Simulation summary

1. TlCu2O2(SeO4)2 [C2/m]: r2SCAN net spin moment (with spin-orbit coupling) 1.00 μB per formula unit
2. HfMnGa2 [Pnma, orthorhombic]: r2SCAN net spin moment (with spin-orbit coupling) 1.04 μB per formula unit
3. La8CoPt2 [C2/m, monoclinic]: r2SCAN net spin moment (with spin-orbit coupling) 0.70 μB per formula unit
4. LaFe2SnO6 [P1]: r²SCAN+U net spin moment (with spin-orbit coupling) 1.00 μB per formula unit
5. Hf6In2N [P-3m1, trigonal]: r2SCAN net spin moment (with spin-orbit coupling) 1.20 μB per formula unit
6. Ba6Sb2AsSe [P21/c, monoclinic]: r²SCAN+rVV10 net spin moment (with spin-orbit coupling) 0.96 μB per formula unit
7. Ba8Sr6Ir [R-3, rhombohedral]: r2SCAN net spin moment (with spin-orbit coupling) 1.03 μB per formula unit
8. La2Rh4InSb3 [P-4m2, tetragonal]: r2SCAN net spin moment (with spin-orbit coupling) 0.67 μB per formula unit
9. Ba4AgTlI2 [P2/m]: r²SCAN+rVV10 net spin moment (with spin-orbit coupling) 0.71 μB per formula unit
10. Sc8IrZn2 [C2/m, monoclinic]: r2SCAN net spin moment (with spin-orbit coupling) 1.52 μB per formula unit
11. Ba4Au2Zn [Cm, monoclinic]: r2SCAN net spin moment (with spin-orbit coupling) 0.12 μB per formula unit
12. Au3O4 [P21/c, monoclinic]: r2SCAN net spin moment (with spin-orbit coupling) 0.52 μB per formula unit